Calculated properties

According to DFT-HSE06, AlPO4 (space group I-4) has a cell volume (12 atoms) of 190.1 Å³ and a volume per atom of 15.84 Å³. At the DFT-r2SCAN level, KLiHgGe (space group No. 11) shows a cell volume (Z = 2) of 247.8 Å³ and a volume per atom of 30.98 Å³. At the r2SCANh level, CoCrN2 (space group I-42d) shows a cell volume of 169.8 Å³ and a number of atoms in the cell of 16. At the N12 level, Y5AgSe8 (space group No. 82) shows a cell volume (28 atoms) of 628.3 Å³. At the PET-OMAD-S (machine-learned potential) level, In4PAs3 (space group R3m) shows a cell volume (hexagonal axes) of 660.6 Å³, a number of formula units Z of 3 and a volume per atom of 27.52 Å³. At the GFN1-xTB (tight binding) level, GeSi7 (space group No. 8) shows a cell volume of 356.9 Å³ and a number of formula units Z of 2. According to r2SCAN+rVV10, germanium difluoride (GeF2) (space group No. 19) has a cell volume (12 atoms) of 183.0 Å³ and a volume per atom of 15.25 Å³. According to GFN1-xTB (tight binding), Ga5AlP2As4 (space group No. 146) has a cell volume (hexagonal axes) of 830.2 Å³, a number of formula units Z of 3 and a volume per atom of 23.06 Å³.